## K4NaPu3O12 in Im-3m
DFT-r2SCAN results
net moment: 3.0 μB/formula unit

## YMn2GeC in Cmcm
DFT-r2SCAN results
net moment: 0.00 μB/formula unit

## C15 HfZn2 in Fd-3m
vdW-DF3-opt2 results
net moment: 0.6 μB/formula unit

## HoRh in Pm-3m
revPBE results
remark: 4f moments left out
net moment: 0.00 μB/formula unit